Crystal; Theory; Unit cell volume (8 atoms) [Å³]
KCl; r2SCAN; 248.9